DFT results

We ran r2SCAN + spin-orbit coupling on Ge$_{3}$S$_{4}$Sn in Pm (remark: The undoped crystal's own electrons and holes change the coefficient by 10 μV/K or more up to 10¹⁸ per cm³ at 900 K, and the second set's often at heavier doping and lower temperature too. Those values hang on the gap, and on giving electrons and holes the same relaxation time. r2SCAN usually makes a gap too narrow. HSE06 gives these bands a gap of 1.45 eV) and found that its intrinsic Seebeck coefficient at 600 K is -296 μV K⁻¹ and its intrinsic Seebeck coefficient at 900 K is -259 μV K⁻¹.
We ran r2SCAN meta-GGA on B$_{6}$Nb$_{2}$Y in P6/mmm and found that its bulk elastic modulus is 246 GPa.
When Ba$_{2}$Se$_{4}$Si in P2$_{1}$/m is calculated with r2SCAN+rVV10, the first-neighbor distance r(Si–Se) is 2.26 Å and the first-neighbor distance r(Ba–Se) is 3.22 Å.
When HfMgN$_{4}$TiZn in P2/m ((001) plane strained biaxially by +1.2%) is calculated with DFT (PBEsol) (remark: doubtful), the average high-frequency dielectric constant is 10.96 and the directionally averaged long-wavelength refractive index is 3.311.
We ran r2SCAN meta-GGA on LiMgPtSn in F-43m and found that its E$_{f}$ is -0.71 eV per atom.
We ran HSE06 hybrid DFT on the N vacancy (VN) in amorphous AlN (arithmetic mean over sites, Fermi level at E$_{V}$, with respect to molecular N$_{2}$) (remark: this method failed its lab check in oxides; a learned potential made the glass) and found that its defect formation energy (q = +3) is -1.07 eV, its defect formation energy (q = +2) is 0.16 eV, its defect formation energy (q = +1) is 1.19 eV and its defect formation energy (q = 0) is 4.09 eV.
We ran r2SCAN, at 300 K with vibrations on RuTa$_{5}$ in C2/m and found that its mean atomic volume at T = 300 K (r²SCAN, lattice vibrations included) is 17.24 Å^3/atom.
We ran r2SCAN+D3(BJ) on HgCl2 in Fm-3m (remark: doubtful: two programs disagree under rev-vdW-DF2) and found that its relative energy vs. the Pnma polymorph is 229.2 meV atom⁻¹.
When In$_{3}$PS$_{3}$ in Pmn2$_{1}$ is calculated with r2SCAN meta-GGA, the bulk elastic modulus is 29 GPa.
When Au2HgSiTe4 in I-42m is calculated with r2SCAN meta-GGA, the crystal density is 7.596 g/cm3, the mean nearest-neighbor separation is 2.644 Å, the length of lattice vector a is 6.353 Å, the lattice parameter c is 12.27 Å and the average distance from the Hg site to its 4 nearest neighbors is 2.889 Å.
When Ni$_{2}$PtW in I-4m2 is calculated with r2SCAN meta-GGA, the ρ(300 K) is 24.7 μΩ cm.
When NiS$_{6}$Ti$_{3}$ in P-31c is calculated with r2SCAN meta-GGA, the average Ni vibrational frequency ω$_{av}$ is 133 1/cm, the average Ti vibrational frequency ω$_{av}$ is 199 1/cm and the average S vibrational frequency ω$_{av}$ is 269 1/cm.
We ran r2SCAN meta-GGA on InLi$_{4}$Rh$_{2}$Tl in P-4m2 and found that its density of states at the Fermi level is 0.34 per eV per atom.
We ran r2SCAN+rVV10 on Ga2TeSeS in Cc (evaluated at temperature T = 600 K) and found that its Λ$_{median}$ of heat-carrying phonons is 34 nm, its thermal-conductivity-weighted median phonon group velocity is 1.9 km s⁻¹ and its median relaxation time of heat-carrying phonons is 16 ps.
We ran r2SCAN meta-GGA on AlCdGaTi in Pmm2 (superlattice with a 2 + 2 repeat) (remark: doubtful: differences from other cells or methods may come from unequal k-meshes, smearings or other settings) and found that its Voigt–Reuss–Hill shear modulus is 63.58 GPa and its Hill Young's modulus E$_{H}$ is 158.7 GPa.
We ran r2SCAN meta-GGA on BN$_{4}$Zr$_{5}$ in I4/m and found that its G-modulus is 164 GPa and its Young's modulus of elasticity is 401 GPa.
When I-42d CuInS2(110) on Fm-3m Li3Sb(110) is calculated with r2SCAN+rVV10, the work of separation (WoS) is 0.876 J/m^2, the minimum atom–atom distance between film and substrate is 2.49 Å and the interface dipole potential step ΔV is 0.350 eV.
When AsBaMgPSr in Cmc2$_{1}$ is calculated with r2SCAN+rVV10, the average volume per atom is 29.2 Å^3/atom.
We ran r2SCAN meta-GGA on Fe$_{3}$Hf$_{2}$Ru in P6$_{3}$/mmc and found that its ε$_{2}$ at 3 eV excluding the intraband (Drude) term is 18 and its ε$_{2}$ at 5 eV excluding the intraband (Drude) term is 8.4.
We ran r2SCAN+rVV10 with HSE06 band edges on P-3m1 SrMg2N2(0001) on Cmcm DyCl3(001), fit 2 (remark: 4f levels left out) and found that its E$_{v}$(SrMg$_{2}$N$_{2}$) - E$_{v}$(DyCl$_{3}$) is 4.02 eV and its E$_{c}$(SrMg$_{2}$N$_{2}$) - E$_{c}$(DyCl$_{3}$) is 2.18 eV.
When CoCuSb in P4/nmm is calculated with r2SCAN meta-GGA, the plasma frequency is 4.89 eV, the v$_{F}$,rms is 6.46 ×10⁵ m/s, the resistivity–mean free path product (ρλ) is 15.3 ×10⁻¹⁶ Ω m², the ħω_p,min is 4.09 eV, the ω$_{p}$,max is 5.24 eV and the ρ$_{0λ}$ along the best axis is 12.9 ×10⁻¹⁶ Ω m².
When the CuGaNSr (100) surface in P4/nmm (film 3.7 angstroms in thickness) is calculated with r2SCAN meta-GGA, the mean nearest-neighbor separation is 2.074 Å, the film thickness t from the outermost nuclear positions is 2.091 Å and the shortest interatomic distance is 1.797 Å.
We ran r2SCAN+rVV10 on BiSn in P4/nmm and found that its exfoliation energy is 34.5 meV Å⁻², its E$_{exf}$ is 237 meV atom⁻¹, its density of states D(E$_{F}$) of the free-standing layer is 0.33 per eV per atom, its work function of the layer is 3.75 eV and its layer thickness d (between outermost atomic centres) is 3.42 Å.
We ran r2SCAN meta-GGA on CaInPt in Pnma and found that its first-neighbor distance r(Pt–In) is 2.76 Å and its first-neighbor distance r(Ca–Pt) is 3.06 Å.